Computed values

When Zn2SnSiAs3P [#1] is calculated with MACE-MPA-0 (machine-learned potential), the conventional cell volume is 187.6 Å³, the number of atoms in the cell is 8 and the volume per atom is 23.46 Å³.
We ran PBE on V2NP [#166] and found that its unit cell volume (hexagonal axes, 12 atoms) is 134.9 Å³ and its volume per atom is 11.24 Å³.
When MoIr [#123] is calculated with r2SCAN+rVV10, the volume of the conventional unit cell is 29.45 Å³ and the number of formula units Z is 1.
We ran r2SCAN+rVV10 on InPS [#62] and found that its cell volume (Z = 4) is 275.5 Å³.
We ran r2SCAN+rVV10 on ordered MgTe0.8S0.2 [#119] and found that its unit cell volume (20 atoms) is 617.2 Å³.
We ran r²SCAN on Ag5H2F12 [#14] and found that its conventional cell volume is 483.0 Å³ and its number of formula units Z is 2.
When ordered Na0.5Li0.5O [#63] is calculated with SevenNet-l3i5 (machine-learned potential), the unit cell volume is 187.9 Å³, the number of atoms in the cell is 16 and the volume per atom is 11.74 Å³.
We ran r²SCAN on YbAgS2 [I41/amd] and found that its volume of the unit cell (Z = 4) is 336.5 Å³ and its volume per atom is 21.03 Å³.
We ran r²SCAN on YTe [#194] and found that its cell volume V (Z = 2) is 118.9 Å³.
When KLi2Sb [#59] is calculated with PBEsol, the unit cell volume (8 atoms) is 214.7 Å³ and the volume per atom is 26.84 Å³.
When ordered Sn2.5Ge0.5C2 [#8] is calculated with r²SCAN, the unit cell volume is 362.7 Å³, the number of atoms in the cell is 20 and the volume per atom is 18.13 Å³.
When Pb8SnSiGe2 [I4/mmm] is calculated with LDA, the unit cell volume is 705.5 Å³, the number of atoms in the cell is 24 and the volume per atom is 29.40 Å³.
When Ga3ScO6 [#146] is calculated with PBE, the cell volume (hexagonal axes, 30 atoms) is 317.3 Å³.
We ran r²SCAN on Mn2FeIrP2 [#26] and found that its unit cell volume is 154.6 Å³ and its number of atoms in the cell is 12.
We ran r²SCAN on Fe6Ga2B [#225] and found that its unit cell volume (Z = 4) is 425.2 Å³.
We ran r2SCAN+D4 on ZrI2Br [#12] and found that its unit cell volume (16 atoms) is 578.1 Å³.
When HgPt2Se2S2 [P2/m] is calculated with r2SCAN+rVV10, the unit cell volume is 158.3 Å³ and the number of atoms in the cell is 7.
When Cs2TlAlCl6 [#225] is calculated with r²SCAN, the unit cell volume (Z = 4) is 1244 Å³.
When Mg5Pd4Al4 [I4/m] is calculated with r²SCAN, the unit cell volume is 447.7 Å³, the number of atoms in the cell is 26 and the volume per atom is 17.22 Å³.
We ran PBEsol on Cs2KAgF6 [Fm-3m] and found that its unit-cell volume is 770.0 Å³ and its number of formula units Z is 4.
When Rh2Cu [#164] is calculated with r²SCAN, the unit cell volume is 39.42 Å³ and the number of formula units Z is 1.
We ran r²SCAN on Ba2PdZrO6 [Fm-3m] and found that its unit cell volume (Z = 4) is 549.6 Å³.
When Y3ZnIn2 [#164] is calculated with r²SCAN, the unit cell volume is 303.4 Å³ and the number of atoms in the cell is 12.
We ran MACE-MPA-0 (machine-learned potential) on MgZn3O4 [P3m1] and found that its unit cell volume is 98.79 Å³, its number of formula units Z is 1 and its volume per atom is 12.35 Å³.
We ran PET-OMat-S (machine-learned potential) on GaAl5P3Sb3 [#8] and found that its cell volume is 608.4 Å³ and its number of atoms in the cell is 24.
We ran PBEsol on Cd5S3Se2 [#160] and found that its volume of the conventional unit cell (hexagonal axes) is 780.7 Å³ and its number of formula units Z is 3.
We ran r²SCAN on BeB2C2 [#59] and found that its volume of the unit cell (Z = 4) is 155.6 Å³.
When Y3MgTl2 [#164] is calculated with PET-OMAD-S (machine-learned potential), the unit-cell volume (6 atoms) is 155.8 Å³ and the volume per atom is 25.96 Å³.
When BaAs2O4 [#166] is calculated with HSE06+D3, the volume of the unit cell (hexagonal axes) is 356.6 Å³ and the number of formula units Z is 3.
We ran OFR2 on CaAg2La [Fm-3m] and found that its unit cell volume is 406.8 Å³ and its number of formula units Z is 4.
When CaN2 [#139] is calculated with PBE, the volume of the unit cell is 77.91 Å³ and the number of atoms in the cell is 6.
When In3AlAs4 [#25] is calculated with r2SCAN+D3(BJ), the conventional cell volume is 212.1 Å³ and the number of formula units Z is 1.